Crystal & Functional & Remark & Result \\
\hline
La0.5Bi0.5ScO3/AgNb0.75Sb0.25O3 heterostructure grown on AgNb0.75Sb0.25O3(001) & a dielectric-dependent hybrid with spin–orbit coupling & this method failed a lab check: barrier for electrons & ΔE_c (AgNb0.75Sb0.25O3 relative to La0.5Bi0.5ScO3) -1.641 eV \\
Ba0.5Pb0.5Hf0.5Ti0.5O3/LaInO3 heterostructure grown on LaInO3(001) & a dielectric-dependent hybrid with spin–orbit coupling & this method failed a lab check: barrier for electrons & ΔE_c (LaInO3 relative to Ba0.5Pb0.5Hf0.5Ti0.5O3) 0.904 eV \\
In0.9375Ga0.0625As/In0.1875Ga0.8125Sb heterostructure grown on In0.75Al0.25As(001) & HSE06 with spin–orbit coupling & - & ΔE_c (In0.1875Ga0.8125Sb relative to In0.9375Ga0.0625As) 0.906 eV; ΔE_v (In0.9375Ga0.0625As relative to In0.1875Ga0.8125Sb) -0.736 eV; computed band gap E_g of In0.9375Ga0.0625As 0.333 eV; computed band gap E_g of In0.1875Ga0.8125Sb 0.502 eV \\
AlSb/GaP0.1875Sb0.8125 on GaP0.1875Sb0.8125(001) & HSE06 with spin–orbit coupling & - & ΔE_c (GaP0.1875Sb0.8125 relative to AlSb) -0.297 eV; ΔE_v (AlSb relative to GaP0.1875Sb0.8125) -0.226 eV; computed band gap E_g of AlSb 1.25 eV; computed band gap E_g of GaP0.1875Sb0.8125 0.726 eV \\